Computed values

crystal; space group; method; result
Pd7CaSb2; I4/mmm, tetragonal; r2SCAN; "interband ε2 (3 eV) 10; interband ε2 (5 eV) 5.6"
SnMgAg2Se4; I-42m, tetragonal; HSE06 + spin-orbit coupling; "undoped Seebeck coefficient (a, 600 K) -550 μV/K; undoped Seebeck coefficient (a, 900 K) -355 μV/K; undoped Seebeck coefficient (c, 600 K) -579 μV/K; undoped Seebeck coefficient (c, 900 K) -402 μV/K"